orthorhombic Mo3Mn3B8 in Pmm2, (015)-oriented surface
functional: r²SCAN
γ_surf: 2.23 J/m^2

TiNiAl in Cmcm
functional: r²SCAN
formation energy per atom: -0.55 eV/atom

W4Ni3 in P1, Mo substituting for W (site 2 of 4), 1 in 16
functional: GGA-PBEsol
average DOS within approximately ±0.4 eV of the Fermi level: 0.909 states/eV per atom

orthorhombic Na2AgSb in Cmcm
functional: r²SCAN+SOC
remark: The undoped crystal's own electrons and holes change the coefficient by 10 μV/K or more up to 10¹⁸ per cm³ at 900 K, and the second set's often at heavier doping and lower temperature too. Those values hang on the gap, and on giving electrons and holes the same relaxation time. r2SCAN usually makes a gap too narrow. HSE06 gives these bands a gap of 0.99 eV
600 K thermoelectric power (TEP) without doping: -197 μV K⁻¹
900 K thermoelectric power (TEP) without doping: -200 μV K⁻¹

trigonal Ba3FeSn2O9 in P-3m1, at 5 GPa
functional: PBEsol+SOC
remark: doubtful: the smearing may have much effect on the result
highest spin magnetic moment among all atomic sites: 3.194 μ_B

trigonal Eu2O2Se in P-3m1, on the lattice of Eu2O2S
functional: OFR2
average DOS within approximately ±0.2 eV of the Fermi level: 1.340 states/eV per atom
spin polarization near E_F: 99.90 %
highest spin magnetic moment among all atomic sites: 5.895 μ_B

rhombohedral Sc2BiP in R-3m
functional: r²SCAN
3p orbital population per P atom (occupied states): 4.1
normalized first moment of the occupied P 3p projected density of states about E_F: -3.20 eV

orthorhombic NaBaP3O9 in P212121
functional: r²SCAN
energy above the hull (EAH): 0.0 meV per atom
cohesive energy: 5.40 eV/atom
ρ: 3.35 g/cc

P63/mmc PtSb(10-11) on Cmcm TaB(001), fit 4
functional: r²SCAN+rVV10
W_sep: 3.55 J/m^2
minimum distance across the interface d_min: 2.17 Å
contact potential difference V_CPD: 1.14 eV

tetragonal ordered Mg0.5Zn0.5Te in P-4m2, -1.5% biaxial strain in the (001) plane
functional: r²SCAN
remark: without LO-TO splitting
ω_max(Γ): 309 cm^-1

orthorhombic AgAu4InSn2 in Pmm2
functional: r²SCAN
remark: doubtful: it relaxed to a cell whose proportions differ from the given one's by over 8%
average DOS within approximately ±0.2 eV of the Fermi level: 0.373 states/eV per atom

monoclinic Ta2FeSi2 in C2/m
functional: r²SCAN
ω_p: 1.86 eV
Fermi velocity v_F (rms): 2.09 ×10⁵ m/s
ρ_0λ product: 32.5 ×10⁻¹⁶ Ω m²
lowest Drude plasma frequency: 1.65 eV
ħω_p (max): 2.13 eV
figure of merit ρλ along the optimal transport axis: 26.2 ×10⁻¹⁶ Ω m²